Calculated properties

Formula	Symmetry	Theory	Result
SnZn$_4$O$_5$	Immm, #71	GGA-PBEsol	cell volume V 219.2 Å³; number of formula units Z 2
Nb$_3$Bi$_2$	R$\bar{3}$m, #166	r²SCAN	cell volume V (hexagonal axes, Z = 6) 672.9 Å³
InScN2	P-4m2	PET-OMAD-S (machine-learned potential)	cell volume V (4 atoms) 59.36 Å³; volume per atom 14.84 Å³
LiCuInAlTe4	I-4	r²SCAN	cell volume V (16 atoms) 480.7 Å³
Cu	Fm-3m	GGA-PBEsol	cell volume V (4 atoms) 45.43 Å³; volume per atom 11.36 Å³
TiC	P6$_3$/mmc, #194	PET-MAD-S 1.6 (machine-learned potential)	cell volume V (Z = 2) 43.01 Å³
YB$_2$C$_2$	P4/mbm, #127	r²SCAN	cell volume V 102.1 Å³; number of atoms in the cell 10; volume per atom 10.21 Å³
Zr$_4$PdCuGe$_4$P$_2$S$_2$	I4/mmm, #139	r²SCAN	cell volume V (28 atoms) 483.6 Å³
CuSbBr$_4$	P2/m, #10	vdW-DF2	cell volume V (Z = 1) 184.4 Å³
TiF$_4$	Fdd2, #43	r²SCAN+rVV10	cell volume V 485.2 Å³; number of atoms in the cell 40; volume per atom 12.13 Å³
RbLaS2	R-3m	r²SCAN	cell volume V (hexagonal axes) 370.1 Å³; number of atoms in the cell 12; volume per atom 30.84 Å³
ordered Cd$_{0.5}$Zn$_{0.5}$Se	P3m1, #156	r²SCAN+D3(BJ)	cell volume V 101.4 Å³; number of atoms in the cell 4
BaCu2Ge2	C2/m	r²SCAN	cell volume V 216.8 Å³; number of formula units Z 2
HfTi$_2$Mo$_2$	R$\bar{3}$m, #166	GGA-PBE	cell volume V (hexagonal axes) 260.7 Å³; number of atoms in the cell 15
bct Sn	I4/mmm, #139	PET-OMAD-S (machine-learned potential)	cell volume V (2 atoms) 52.15 Å³
B$_2$OS$_2$	P$\bar{3}$m1, #164	r²SCAN+D4	cell volume V 64.80 Å³; number of formula units Z 1; volume per atom 12.96 Å³
Ag2HgGeS2Te2	Fmm2	r²SCAN+SOC	cell volume V 882.4 Å³; number of atoms in the cell 32
Mn2GeSe5	P21/m	r²SCAN+rVV10	cell volume V (Z = 2) 350.2 Å³
CaFe$_2$O$_4$	P1, #1	r²SCAN	cell volume V (Z = 6) 535.5 Å³
Y2SnO2S2	R-3m	r²SCAN	cell volume V (hexagonal axes) 392.7 Å³; number of formula units Z 3; volume per atom 18.70 Å³
HfTiRuPtSb2	Cc	r²SCAN	cell volume V 484.2 Å³; number of atoms in the cell 24; volume per atom 20.18 Å³
Sn$_9$As$_6$OS$_2$	Cm, #8	r²SCAN	cell volume V (Z = 2) 887.4 Å³
MgY2Ag	P4mm	N12	cell volume V (4 atoms) 99.97 Å³
C$_4$H$_3$OsO$_4$P	Cc, #9	HSE06+D3	cell volume V (Z = 4) 773.9 Å³